Simulation summary

the Ca-Pd-In compound Ca6Pd2In (#71) was studied in r2SCAN, where its resistivity × MFP, worst axis equals 45.5 ×10⁻¹⁶ Ω m² and its current spin polarization equals -15 %.
Within r2SCAN, the La-Zn-Ga-Al compound La2Zn4Ga3Al (#115) is found to have a resistivity × MFP, worst axis of 22.8 ×10⁻¹⁶ Ω m².
Within r2SCAN, Ca2Pd2In (Cmmm) is found to have a resistivity × MFP, worst axis of 18.8 ×10⁻¹⁶ Ω m².
Within r2SCAN, Ba4LuPt3O12 (barium lutetium platinum oxide) (#12) is found to have a resistivity × MFP, worst axis of 167 ×10⁻¹⁶ Ω m² and a current spin polarization of -89 %.
La6Sb2Se3S (#12) was studied in r2SCAN+rVV10, where its resistivity × MFP, worst axis equals 31.7 ×10⁻¹⁶ Ω m².
the V-Pd-Zn compound V2Pd9Zn (#123) was studied in r2SCAN, where its resistivity × MFP, worst axis equals 32.4 ×10⁻¹⁶ Ω m².
Within r2SCAN+rVV10, PdSb4 (palladium antimonide) (#14) is found to have a resistivity × MFP, worst axis of 27.7 ×10⁻¹⁶ Ω m².
Within r2SCAN+rVV10, YTe2 (yttrium telluride) (#12) is found to have a resistivity × MFP, worst axis of 531 ×10⁻¹⁶ Ω m².
Ni12Al4C (nickel aluminum carbide) (#123) was studied in r2SCAN, where its resistivity × MFP, worst axis equals 55.1 ×10⁻¹⁶ Ω m² and its current spin polarization equals 26 %.
Sr6AuN (strontium gold nitride) (#12) was studied in r2SCAN+rVV10, where its resistivity × MFP, worst axis equals 48.4 ×10⁻¹⁶ Ω m² and its current spin polarization equals 2 %.
Within r2SCAN, the Ca-Cu-Ga-Al compound CaCu2GaAl (#129) is found to have a resistivity × MFP, worst axis of 18.2 ×10⁻¹⁶ Ω m².
Within r2SCAN, the W-Rh-Pt compound WRhPt (#44) is found to have a resistivity × MFP, worst axis of 21.8 ×10⁻¹⁶ Ω m².